{"formula": "RhMnLaSi₂", "sg": "I-4m2", "xc": "r2SCAN + spin-orbit coupling", "orbital moment μL of Rh for b-axis magnetisation [μ_B]": 0.002}
{"formula": "VInYCl₆", "sg": "P-31c", "xc": "r2SCAN + spin-orbit coupling", "orbital moment of V for c-axis magnetisation [μ_B]": -0.025, "orbital magnetic moment of vanadium with spins along [1 −1 0] [μ_B]": -0.025}
{"formula": "Co₂Y₂La₃", "sg": "C2/m", "xc": "r2SCAN + spin-orbit coupling", "orbital moment μL of Co for b-axis magnetisation [μ_B]": 0.054}
{"formula": "CoYSi", "sg": "P4/nmm", "xc": "r2SCAN + spin-orbit coupling", "orbital moment of Co for c-axis magnetisation [μ_B]": 0.037}
{"formula": "MoCo₂Si", "sg": "P4/mmm", "xc": "r2SCAN + spin-orbit coupling", "orbital moment of Mo for c-axis magnetisation [μ_B]": -0.003, "Co orbital moment for magnetization along the a axis [μ_B]": 0.019, "Mo orbital moment for magnetization along the a axis [μ_B]": -0.006}
{"formula": "RuFeMnSi", "sg": "F-43m", "xc": "r2SCAN + spin-orbit coupling", "orbital magnetic moment of ruthenium with spins along [1 −1 1] [μ_B]": -0.013, "orbital magnetic moment of ruthenium with spins along [110] [μ_B]": -0.002}
{"formula": "Cu2MnTe4", "sg": "Imma", "xc": "r2SCAN + spin-orbit coupling", "orbital moment of Mn for c-axis magnetisation [μ_B]": 0.043, "Mn orbital moment for magnetization along the a axis [μ_B]": 0.043}
{"formula": "RuFeYB₂", "sg": "I-4m2", "xc": "r2SCAN + spin-orbit coupling", "orbital moment of Y for c-axis magnetisation [μ_B]": -0.001, "orbital moment of Fe for c-axis magnetisation [μ_B]": 0.053, "orbital moment of Ru for c-axis magnetisation [μ_B]": 0.010, "Fe orbital moment for magnetization along the a axis [μ_B]": 0.052, "Ru orbital moment for magnetization along the a axis [μ_B]": 0.013}
{"formula": "Co5PdPt2", "sg": "I4/mmm", "xc": "r2SCAN + spin-orbit coupling", "Pd orbital moment for magnetization along the a axis [μ_B]": 0.011}
{"formula": "CuPdNi₁₄", "sg": "Amm2", "xc": "r2SCAN + spin-orbit coupling", "orbital moment μL of Cu for b-axis magnetisation [μ_B]": 0.003}
{"formula": "CoFe₂V₂", "sg": "Cmcm", "xc": "r2SCAN + spin-orbit coupling", "Co orbital moment for magnetization along the a axis [μ_B]": 0.055, "orbital moment μL of Co for b-axis magnetisation [μ_B]": 0.052}
{"formula": "CoFeHfB₂", "sg": "I-4m2", "xc": "r2SCAN + spin-orbit coupling", "orbital moment of Co for c-axis magnetisation [μ_B]": 0.025, "Fe orbital moment for magnetization along the a axis [μ_B]": 0.063, "Co orbital moment for magnetization along the a axis [μ_B]": 0.049}
{"formula": "RhVGe", "sg": "Pnma", "xc": "r2SCAN + spin-orbit coupling", "V orbital moment for magnetization along the a axis [μ_B]": -0.014}
{"formula": "Mn₄HfP₂", "sg": "P4₂/mnm", "xc": "r2SCAN + spin-orbit coupling", "orbital moment of Hf for c-axis magnetisation [μ_B]": -0.002, "Hf orbital moment for magnetization along the a axis [μ_B]": -0.005}
{"formula": "CrSO₄", "sg": "Cmcm", "xc": "r2SCAN + spin-orbit coupling", "Cr orbital moment for magnetization along the a axis [μ_B]": -0.031, "orbital moment of Cr for c-axis magnetisation [μ_B]": -0.028}
{"formula": "NiCoSrSi₂", "sg": "I-4m2", "xc": "r2SCAN + spin-orbit coupling", "orbital moment of Ni for c-axis magnetisation [μ_B]": 0.013, "Ni orbital moment for magnetization along the a axis [μ_B]": 0.003}
{"formula": "AuMnLa₂N", "sg": "P4/mmm", "xc": "r2SCAN + spin-orbit coupling", "orbital magnetic moment of gold with spins along [110] [μ_B]": -0.001}
{"formula": "VFe5Al2", "sg": "I4/mmm", "xc": "r2SCAN + spin-orbit coupling", "orbital moment of V for c-axis magnetisation [μ_B]": -0.021, "V orbital moment for magnetization along the a axis [μ_B]": -0.018}
{"formula": "ZnTiSc₂", "sg": "P4/mmm", "xc": "r2SCAN + spin-orbit coupling", "orbital moment of Ti for c-axis magnetisation [μ_B]": -0.011, "Ti orbital moment for magnetization along the a axis [μ_B]": -0.014}
{"formula": "TaMnTe₄", "sg": "C2/m", "xc": "r2SCAN + spin-orbit coupling", "orbital moment μL of Ta for b-axis magnetisation [μ_B]": -0.042}
{"formula": "FeMnNb₂", "sg": "Fm-3m", "xc": "r2SCAN + spin-orbit coupling", "orbital moment of Mn for c-axis magnetisation [μ_B]": -0.001, "orbital moment of Fe for c-axis magnetisation [μ_B]": 0.028, "Mn orbital moment for magnetization along the a axis [μ_B]": -0.003}
{"formula": "Ga₂Rh₃Co", "sg": "P4/mmm", "xc": "r2SCAN + spin-orbit coupling", "orbital moment of Co for c-axis magnetisation [μ_B]": 0.106, "Co orbital moment for magnetization along the a axis [μ_B]": 0.191}
{"formula": "CrCuBaSe₃", "sg": "Cmcm", "xc": "r2SCAN + spin-orbit coupling", "orbital moment μL of Cu for b-axis magnetisation [μ_B]": 0.004, "Cu orbital moment for magnetization along the a axis [μ_B]": 0.002}
{"formula": "MnCuSbS₄", "sg": "Imma", "xc": "r2SCAN + spin-orbit coupling", "orbital moment of Cu for c-axis magnetisation [μ_B]": 0.010, "Cu orbital moment for magnetization along the a axis [μ_B]": 0.011}
{"formula": "Ga₃FeTa₂", "sg": "P6₃/mmc", "xc": "r2SCAN + spin-orbit coupling", "orbital moment of Fe for c-axis magnetisation [μ_B]": 0.156, "Fe orbital moment for magnetization along the a axis [μ_B]": 0.130}
{"formula": "VTi₇N₈", "sg": "Fm-3m", "xc": "r2SCAN + spin-orbit coupling", "V orbital moment for magnetization along the a axis [μ_B]": -0.019}
{"formula": "Rh₆CoFe", "sg": "P4/mmm", "xc": "r2SCAN + spin-orbit coupling", "orbital moment of Co for c-axis magnetisation [μ_B]": 0.084, "Co orbital moment for magnetization along the a axis [μ_B]": 0.087}
{"formula": "RhNi₄Ti", "sg": "P6/mmm", "xc": "r2SCAN + spin-orbit coupling", "orbital moment of Ti for c-axis magnetisation [μ_B]": -0.005, "orbital moment of Ni for c-axis magnetisation [μ_B]": 0.029, "Ti orbital moment for magnetization along the a axis [μ_B]": -0.003, "Ni orbital moment for magnetization along the a axis [μ_B]": 0.024}
{"formula": "MnMg₁₄Y", "sg": "P-6m2", "xc": "r2SCAN + spin-orbit coupling", "orbital moment of Y for c-axis magnetisation [μ_B]": -0.002}
{"formula": "Ni₂CoMn", "sg": "I4/mmm", "xc": "r2SCAN + spin-orbit coupling", "orbital moment of Co for c-axis magnetisation [μ_B]": 0.072, "orbital moment of Ni for c-axis magnetisation [μ_B]": 0.038, "Co orbital moment for magnetization along the a axis [μ_B]": 0.076, "Ni orbital moment for magnetization along the a axis [μ_B]": 0.040}
{"formula": "Ga₂PtNiCo₂Mn₂", "sg": "P-4m2", "xc": "r2SCAN + spin-orbit coupling", "orbital moment of Ni for c-axis magnetisation [μ_B]": 0.022, "orbital moment of Pt for c-axis magnetisation [μ_B]": 0.022, "Ni orbital moment for magnetization along the a axis [μ_B]": 0.023, "Pt orbital moment for magnetization along the a axis [μ_B]": 0.023}
{"formula": "ZnCoFeTa", "sg": "F-43m", "xc": "r2SCAN + spin-orbit coupling", "orbital moment of Fe for c-axis magnetisation [μ_B]": 0.069, "orbital moment of Co for c-axis magnetisation [μ_B]": 0.085, "Co orbital moment for magnetization along the a axis [μ_B]": 0.063}